MoCrRuPt (Pmmm, orthorhombic) / r2SCAN meta-GGA (remark: metallic, and in good metals electrons carry most of the heat) / Pugh's ductility index (B/G) 1.79 / longitudinal sound velocity v_L 5.70 km s⁻¹ / shear-wave speed c_s 3.22 km s⁻¹ / Debye-averaged speed of sound 3.58 km s⁻¹ / Debye temperature T_D 440 K / amorphous limit of the lattice thermal conductivity 1.1 W m⁻¹ K⁻¹
CaMg2N2O8 (P-3, trigonal) / RPA@r2SCAN / E_f -1.38 eV atom⁻¹
Pb2As2O7 (C2/m, monoclinic) / r2SCAN meta-GGA / electron effective mass in a direction tilted 11 degrees from the a axis 0.34 m0 / m_e*[010] 0.64 m0 / conduction-band effective mass at 11° from the normal to the (001) plane 0.71 m0
ScVC2 (P6_3/mmc, hexagonal) / r2SCAN meta-GGA / perceptual lightness L* 68 / redness (a*) 2 / CIELAB b* 1 / CIE 1976 a,b chroma 2
MnIn5 (I4/mcm) / r2SCAN meta-GGA / D(E_F) 0.47 per eV per atom
NiPdZnGa (F-43m, cubic) / r2SCAN meta-GGA / occupation n_4s per Ga atom 1.3 / centroid of the occupied Ga 4s PDOS (E_F = 0) -7.58 eV / occupation n_4p per Ga atom 2.7 / centroid of the occupied Ga 4p PDOS (E_F = 0) -4.07 eV
CaLa2Pt4Ga3 (P-4m2) / r2SCAN meta-GGA / interband ε_2 at 0.5 eV 85 / interband ε_2 at 0.75 eV 40 / interband ε_2 at 1 eV 32 / interband ε_2 at 1.25 eV 22 / interband ε_2 at 1.5 eV 13 / interband ε_2 at 2 eV 12
Y5Sn2Ge2 (Cmce, orthorhombic) / r2SCAN meta-GGA / ω_p 2.43 eV / √⟨v_F²⟩ 4.03 ×10⁵ m/s / bulk resistivity × electron mean free path 34.6 ×10⁻¹⁶ Ω m² / plasma frequency along the direction where it is lowest 1.77 eV / plasma frequency along the direction where it is highest 2.97 eV / figure of merit ρλ along the optimal transport axis 24.4 ×10⁻¹⁶ Ω m²
MoS2 (P-6m2, hexagonal) / HSE06 hybrid DFT / computed band gap of the monolayer 2.15 eV
AgGaSSe (I2_12_12_1, orthorhombic) / SevenNet-0 (machine-learned potential) / lowest ω_opt(Γ) (< 0 if imaginary) 32.81 cm⁻¹
β-Al1.25In0.25Ga0.5O3–β-(AlxGa1−x)2O3 (x = 0.75) heterointerface, coherently strained to (−201)-oriented β-Al1.5Ga0.5O3 / a dielectric-dependent hybrid with spin–orbit coupling / conduction-band offset (β-Al1.5Ga0.5O3 minus β-Al1.25In0.25Ga0.5O3) 0.589 eV / computed band gap of β-Al1.25In0.25Ga0.5O3 6.076 eV / computed band gap of β-Al1.5Ga0.5O3 7.043 eV
YCu3Au2 (P6/mmm, hexagonal) / r2SCAN meta-GGA / V_zz at the Y nucleus 12.5 ×10²¹ V/m² / Y quadrupolar asymmetry parameter η_Q 0.00 / V_zz at the Cu nucleus 5.53 ×10²¹ V/m² / Cu quadrupolar asymmetry parameter η_Q 0.22 / magnitude of the Cu quadrupole coupling constant 29.4 MHz / highest zero-field quadrupole resonance frequency of the Cu nuclei 14.8 MHz
wolframite InTaO4 (P2/c), +2.25% shear strain between [100] and [010] / DD-r2SCANH / computed minimum vertical band gap 6.369 eV
AgPdSe4 (P2/m, monoclinic) / r2SCAN meta-GGA / Bader partial charge averaged over Ag sites 0.39 e / Bader partial charge averaged over Pd sites 0.28 e / Bader partial charge averaged over Se sites -0.17 e
LiCuCl4 (P2_1/c, monoclinic) / r2SCAN+rVV10 / computed energy gap 0.73 eV
CaLa3Co8P8 (P4/mmm, tetragonal) / r2SCAN meta-GGA / magnetization M 0.14 μB per atom